- Na2ZnSiTe4 (space group I-4, No. 82): r2SCAN meta-GGA unit cell volume 525.7 Å³, number of atoms in the cell 16, volume per atom 32.86 Å³
- Y2ScC (space group C2/c, No. 15): HSEsol unit cell volume (Z = 4) 368.2 Å³, volume per atom 23.01 Å³
- ScInAlGaO6 (space group R3, No. 146): WC unit cell volume (hexagonal axes) 315.2 Å³, number of atoms in the cell 30
- BeAg2I4 (space group I-42m, No. 121): r2SCAN meta-GGA unit cell volume (Z = 2) 495.5 Å³
- LiCu3Ru2S6 (space group C2/m, No. 12): DFT (PBE) unit cell volume 463.1 Å³, number of atoms in the cell 24
- Hg2CdTe3 (space group Cc, No. 9): r²SCAN+rVV10 unit cell volume (24 atoms) 832.6 Å³
- D022 ZrAl3: DFT (PBEsol) unit cell volume 138.2 Å³, number of formula units Z 2
- L12 YPt3 (space group Pm-3m, No. 221): MACE-MPA-0 (machine-learned potential) unit cell volume 71.08 Å³, number of atoms in the cell 4
- La2Au3Ga5 (space group Ibam, No. 72): r2SCAN meta-GGA unit cell volume (Z = 4) 822.8 Å³
- Ta3As (space group I-4, No. 82): r2SCAN meta-GGA unit cell volume (Z = 8) 547.8 Å³
- LiCoP (space group P-62m, No. 189): r²SCAN+rVV10 unit cell volume (9 atoms) 101.6 Å³
- Mg2Ge4S3Se3 (space group Cm, No. 8): MACE-MPA-0 (machine-learned potential) unit cell volume 517.8 Å³, number of formula units Z 2
- Mn3Co6Ga2Sb (space group P-3m1, No. 164): DFT (PBE) unit cell volume (Z = 1) 147.6 Å³, volume per atom 12.30 Å³
- Zr6Ru5Pt (space group Immm, No. 71): r2SCAN meta-GGA unit cell volume (Z = 2) 420.5 Å³
- Sn3Ge2Si (space group P3m1, No. 156): DFT-LDA unit cell volume (Z = 1) 160.6 Å³
- K3Tl3OsO8 (space group C2/m, No. 12): r2SCAN meta-GGA unit cell volume 1014 Å³, number of atoms in the cell 60, volume per atom 16.90 Å³
- Mg6Si2NF (space group Fm-3m, No. 225): BLYP unit cell volume (Z = 4) 664.8 Å³
- Cs2La2Bi2S (space group I4/mmm, No. 139): DFT (PBEsol) unit cell volume (Z = 2) 591.2 Å³
- Rb2AgO(NO3) (space group Pca21, No. 29): r2SCAN meta-GGA unit cell volume 598.7 Å³, number of atoms in the cell 32, volume per atom 18.71 Å³
- CaMnTiN3 (space group Imm2, No. 44): r2SCAN meta-GGA unit cell volume (Z = 2) 139.0 Å³
- RbLi2BiCl6 (space group R-3, No. 148): r2SCAN meta-GGA unit cell volume (hexagonal axes, Z = 3) 904.6 Å³
- HgInPSe (space group R3m): r2SCAN meta-GGA unit cell volume (hexagonal axes) 328.6 Å³, number of formula units Z 3
- Sc2CoSn (space group P4/mmm, No. 123): MACE-MPA-0 (machine-learned potential) unit cell volume 76.19 Å³, number of atoms in the cell 4, volume per atom 19.05 Å³
- NaDyPb2 (space group Fm-3m, No. 225): r2SCAN meta-GGA unit cell volume 445.0 Å³, number of atoms in the cell 16
- LaPbAlSnO6 (space group F-43m, No. 216): DFT-LDA unit cell volume (Z = 4) 469.1 Å³
- MgNiPdGa (space group F-43m, No. 216): r2SCAN meta-GGA unit cell volume 220.6 Å³, number of formula units Z 4
- ZnAl2SnN4 (space group Pc, No. 7): r2SCAN meta-GGA unit cell volume (16 atoms) 189.1 Å³
- Na19Ag4CuGe8Se28 (space group P1, No. 1): HSEsol unit cell volume (Z = 1) 1503 Å³, volume per atom 25.05 Å³
- BaCu2SiS4 (space group I222, No. 23): r²SCAN+rVV10 unit cell volume (16 atoms) 347.8 Å³
- MgCdZn4S6 (space group R3m, No. 160): PET-OMat-S (machine-learned potential) unit cell volume (hexagonal axes, Z = 3) 778.4 Å³
- CaTi2O5 (space group Cmcm, No. 63): r2SCAN meta-GGA unit cell volume (Z = 4) 474.6 Å³
- Hf2CoSn3 (space group Cmmm, No. 65): DFT (PBEsol) unit cell volume (12 atoms) 269.5 Å³, volume per atom 22.46 Å³